DFT results

* PdGa2 (space group Cmce): r2SCAN meta-GGA electron occupation of the 4d subshell per palladium atom 9.2, occupied Pd 4d band center relative to the Fermi level -3.88 eV, electron occupation of the 4s subshell per gallium atom 1.1, occupied Ga 4s band center relative to the Fermi level -6.35 eV, electron occupation of the 4p subshell per gallium atom 1.9, occupied Ga 4p band center relative to the Fermi level -3.68 eV
* La3Ag8Zn3 (space group C2/m): r2SCAN meta-GGA electron occupation of the 3d subshell per zinc atom 10, occupied Zn 3d band center relative to the Fermi level -7.47 eV
* KNaLi2(SO4)2 (space group P212121): r2SCAN meta-GGA electron occupation of the 3p subshell per potassium atom 6.0, potassium 3p band centre (filled states only, valence band top at zero) -11.03 eV, electron occupation of the 3p subshell per sulfur atom 1.2, sulfur 3p band centre (filled states only, valence band top at zero) -5.95 eV, electron occupation of the 2p subshell per oxygen atom 5.0, oxygen 2p band centre (filled states only, valence band top at zero) -2.63 eV
* K2Pb(BO3)2 (space group R-3m): r2SCAN meta-GGA electron occupation of the 2p subshell per boron atom 1.0, boron 2p band centre (filled states only, valence band top at zero) -4.44 eV, electron occupation of the 2p subshell per oxygen atom 5.0, oxygen 2p band centre (filled states only, valence band top at zero) -2.79 eV
* Gd3MnAlS7 (space group P63): r2SCAN meta-GGA electron occupation of the 3p subshell per sulfur atom 4.8, sulfur 3p band centre (filled states only, valence band top at zero) -2.77 eV
* ScTaFeCo (space group F-43m): r2SCAN meta-GGA electron occupation of the 3d subshell per cobalt atom 7.8, occupied Co 3d band center relative to the Fermi level -2.28 eV
* AgZn4 (space group Immm): r2SCAN meta-GGA electron occupation of the 4d subshell per silver atom 9.9, occupied Ag 4d band center relative to the Fermi level -5.65 eV, electron occupation of the 3d subshell per zinc atom 10, occupied Zn 3d band center relative to the Fermi level -7.92 eV
* RbNaMgO2 (space group C2/c): r2SCAN meta-GGA electron occupation of the 4p subshell per rubidium atom 6.0, rubidium 4p band centre (filled states only, valence band top at zero) -10.39 eV, electron occupation of the 2p subshell per oxygen atom 5.5, oxygen 2p band centre (filled states only, valence band top at zero) -0.86 eV
* SrNiF5 (space group C2/c): r2SCAN+U electron occupation of the 3d subshell per nickel atom 7.8, nickel 3d band centre (filled states only, valence band top at zero) -2.80 eV, electron occupation of the 2p subshell per fluorine atom 5.7, fluorine 2p band centre (filled states only, valence band top at zero) -2.16 eV
* Y2MoC2 (space group P42/mnm): r2SCAN meta-GGA electron occupation of the 4d subshell per yttrium atom 2.0, electron occupation of the 4d subshell per molybdenum atom 4.9, occupied Mo 4d band center relative to the Fermi level -3.15 eV, electron occupation of the 2p subshell per carbon atom 3.2, occupied C 2p band center relative to the Fermi level -3.39 eV
* CaLaRh4Ge4 (space group P4/mmm): r2SCAN meta-GGA electron occupation of the 5d subshell per lanthanum atom 2.1, occupied La 5d band center relative to the Fermi level -2.97 eV, electron occupation of the 4f subshell per lanthanum atom 0.2, occupied La 4f band center relative to the Fermi level -2.22 eV, electron occupation of the 4d subshell per rhodium atom 8.4, occupied Rh 4d band center relative to the Fermi level -3.06 eV
* YHfCu4 (space group P4/mmm): r2SCAN meta-GGA electron occupation of the 4d subshell per yttrium atom 2.4, occupied Y 4d band center relative to the Fermi level -2.34 eV, electron occupation of the 5d subshell per hafnium atom 3.3, occupied Hf 5d band center relative to the Fermi level -2.78 eV, electron occupation of the 3d subshell per copper atom 9.7, occupied Cu 3d band center relative to the Fermi level -3.46 eV
* orthorhombic distrontium silicate: r2SCAN meta-GGA electron occupation of the 3p subshell per silicon atom 0.9, silicon 3p band centre (filled states only, valence band top at zero) -3.44 eV, electron occupation of the 2p subshell per oxygen atom 5.3, oxygen 2p band centre (filled states only, valence band top at zero) -1.89 eV
* La2Sn3Bi3 (space group Pmmm): r2SCAN+rVV10 electron occupation of the 5p subshell per tin atom 2.4, occupied Sn 5p band center relative to the Fermi level -2.61 eV, electron occupation of the 6s subshell per bismuth atom 1.7, occupied Bi 6s band center relative to the Fermi level -10.94 eV, electron occupation of the 6p subshell per bismuth atom 3.1, occupied Bi 6p band center relative to the Fermi level -2.69 eV
* MgIrP (space group Pnma): r2SCAN meta-GGA electron occupation of the 5d subshell per iridium atom 8.1, occupied Ir 5d band center relative to the Fermi level -3.96 eV, electron occupation of the 3p subshell per phosphorus atom 3.9, occupied P 3p band center relative to the Fermi level -5.85 eV
* Sc6Mn2Sb (space group Immm): r2SCAN meta-GGA electron occupation of the 5p subshell per antimony atom 4.0, occupied Sb 5p band center relative to the Fermi level -3.47 eV
* Pd6Ag5Ga (space group Immm): r2SCAN meta-GGA electron occupation of the 4p subshell per gallium atom 2.0, occupied Ga 4p band center relative to the Fermi level -3.84 eV
* C2H8Cl2CoN4S2 (space group Cc): r2SCAN+rVV10 electron occupation of the 1s subshell per hydrogen atom 0.5, hydrogen 1s band centre (filled states only, valence band top at zero) -8.77 eV, electron occupation of the 3p subshell per sulfur atom 4.4, sulfur 3p band centre (filled states only, valence band top at zero) -2.56 eV, electron occupation of the 3p subshell per chlorine atom 5.6, chlorine 3p band centre (filled states only, valence band top at zero) -2.96 eV
* La3Co2In3 (space group P-62m): r2SCAN meta-GGA electron occupation of the 5d subshell per lanthanum atom 2.3, occupied La 5d band center relative to the Fermi level -1.89 eV, electron occupation of the 4f subshell per lanthanum atom 0.2, occupied La 4f band center relative to the Fermi level -1.16 eV, electron occupation of the 3d subshell per cobalt atom 7.7, occupied Co 3d band center relative to the Fermi level -2.11 eV
* Hf3VIn2C2 (space group P3m1): r2SCAN meta-GGA electron occupation of the 5d subshell per hafnium atom 2.9, occupied Hf 5d band center relative to the Fermi level -2.91 eV, electron occupation of the 3d subshell per vanadium atom 3.8, occupied V 3d band center relative to the Fermi level -1.99 eV, electron occupation of the 5s subshell per indium atom 1.2, occupied In 5s band center relative to the Fermi level -5.51 eV
* Ti6TaIn (space group R-3m): r2SCAN meta-GGA electron occupation of the 5p subshell per indium atom 3.0, occupied In 5p band center relative to the Fermi level -2.31 eV
* MgCdS2 (space group P-4m2): r2SCAN meta-GGA electron occupation of the 4d subshell per cadmium atom 10, cadmium 4d band centre (filled states only, valence band top at zero) -7.18 eV, electron occupation of the 3p subshell per sulfur atom 5.4, sulfur 3p band centre (filled states only, valence band top at zero) -1.65 eV
* Ta2Ru3Zn (space group P4/mmm): r2SCAN meta-GGA electron occupation of the 5d subshell per tantalum atom 3.8, occupied Ta 5d band center relative to the Fermi level -3.86 eV, electron occupation of the 4d subshell per ruthenium atom 7.4, occupied Ru 4d band center relative to the Fermi level -3.30 eV, electron occupation of the 3d subshell per zinc atom 10, occupied Zn 3d band center relative to the Fermi level -7.48 eV
* Sr2Ca2IrO6 (space group C2): r2SCAN meta-GGA electron occupation of the 5d subshell per iridium atom 6.7, iridium 5d band centre (filled states only, valence band top at zero) -3.68 eV, electron occupation of the 2p subshell per oxygen atom 5.2, oxygen 2p band centre (filled states only, valence band top at zero) -3.45 eV
* Sr3Al4Ge2 (space group P-62m): r2SCAN meta-GGA electron occupation of the 3p subshell per aluminum atom 2.3, occupied Al 3p band center relative to the Fermi level -2.97 eV, electron occupation of the 4s subshell per germanium atom 1.5, occupied Ge 4s band center relative to the Fermi level -8.19 eV, electron occupation of the 4p subshell per germanium atom 3.5, occupied Ge 4p band center relative to the Fermi level -2.00 eV
* MnFe4Ga (space group P-1): r2SCAN meta-GGA electron occupation of the 3d subshell per manganese atom 5.7, occupied Mn 3d band center relative to the Fermi level -2.39 eV, electron occupation of the 3d subshell per iron atom 6.8, occupied Fe 3d band center relative to the Fermi level -2.52 eV, electron occupation of the 4s subshell per gallium atom 1.3, occupied Ga 4s band center relative to the Fermi level -7.50 eV
* Yb7Al5Ge8 (space group C2/m): r2SCAN meta-GGA electron occupation of the 4s subshell per germanium atom 1.2, occupied Ge 4s band center relative to the Fermi level -8.73 eV, electron occupation of the 4p subshell per germanium atom 2.9, occupied Ge 4p band center relative to the Fermi level -2.81 eV
* TlNiPu2S4 (space group Cmcm): r2SCAN meta-GGA electron occupation of the 6s subshell per thallium atom 1.9, occupied Tl 6s band center relative to the Fermi level -5.05 eV, electron occupation of the 6p subshell per thallium atom 0.8, electron occupation of the 3d subshell per nickel atom 8.7, occupied Ni 3d band center relative to the Fermi level -1.87 eV, electron occupation of the 6d subshell per plutonium atom 2.1
* Y4InN2S (space group P-6m2): r2SCAN meta-GGA electron occupation of the 4d subshell per yttrium atom 1.7, occupied Y 4d band center relative to the Fermi level -2.80 eV, electron occupation of the 5s subshell per indium atom 1.2, occupied In 5s band center relative to the Fermi level -4.97 eV, electron occupation of the 5p subshell per indium atom 2.2, occupied In 5p band center relative to the Fermi level -1.57 eV
* Li2EuSiO4 (space group I-42m): r2SCAN meta-GGA electron occupation of the 2p subshell per oxygen atom 5.1, oxygen 2p band centre (filled states only, valence band top at zero) -6.54 eV
* Ti3TcZn2 (space group P4/mmm): r2SCAN meta-GGA electron occupation of the 3d subshell per titanium atom 3.0, occupied Ti 3d band center relative to the Fermi level -1.67 eV, electron occupation of the 4d subshell per technetium atom 6.3, occupied Tc 4d band center relative to the Fermi level -2.31 eV, electron occupation of the 3d subshell per zinc atom 9.9, occupied Zn 3d band center relative to the Fermi level -7.25 eV
* LaAu2ZnAl2 (space group P-3m1): r2SCAN meta-GGA electron occupation of the 5d subshell per lanthanum atom 2.2, occupied La 5d band center relative to the Fermi level -2.18 eV, electron occupation of the 4f subshell per lanthanum atom 0.1, occupied La 4f band center relative to the Fermi level -2.07 eV, electron occupation of the 5d subshell per gold atom 9.6, occupied Au 5d band center relative to the Fermi level -5.60 eV